Simulation summary

Calculations on C_Si substitutional impurity at the NiSi(001)∥Si(001) interface (1.12×10¹⁴ per cm²) with r2SCAN (remark: another sort of site lies lower; the contact is strongly strained; an idealized interface; this method failed its lab check) yield an energy with respect to the main interfacial site when replacing Si in the silicon interior of 0.95 eV, an energy at the substitutional site in the seventh Si atomic layer relative to the main interface site of 0.86 eV, a site energy when replacing a host atom in the third silicon atomic layer, with the main interface site taken as zero of 0.47 eV, an energy at the substitutional site in the second Si atomic layer relative to the main interface site of 0.00 eV, a substitutional impurity energy in the first atomic plane of silicon, referenced to the principal interfacial site of 0.18 eV and a relative energy (Ni site in bulk-like NiSi vs. main interface site) of 1.76 eV.
With GLLB-SC, we obtain for orthorhombic Pb2Cd2S3Te in Amm2 a computed direct band gap of 2.076 eV.
With r2SCAN, we obtain for Sr2Pd6ZnB in R-3m a 4d-projected electron count per Pd site in the occupied bands of 9.5, a centroid of the occupied Pd 4d PDOS (EF = 0) of -2.88 eV, a 3d-projected electron count per Zn site in the occupied bands of 10, a centroid of the occupied Zn 3d PDOS (EF = 0) of -7.19 eV, a 2p-projected electron count per B site in the occupied bands of 2.4 and a centroid of the occupied B 2p PDOS (EF = 0) of -4.56 eV.
Calculations on Fe5Co3 in C2 with r2SCAN yield an E_f of -0.15 eV atom⁻¹.